Simulation summary

compound	symmetry	theory	remark	energy relative to the C2/c structure [meV/atom]
GaCsTe2	#84	HSE06	doubtful: it includes the strain energy of another functional's geometry	25.04